Calculated properties

According to MACE-MPA-0 (machine-learned potential), SnTe2 (tin ditelluride) (#58) (remark: doubtful: it relaxed to a cell whose proportions differ from the given one's by over 8%) has a volume of the conventional unit cell of 224.7 Å³ and a number of atoms in the cell of 6.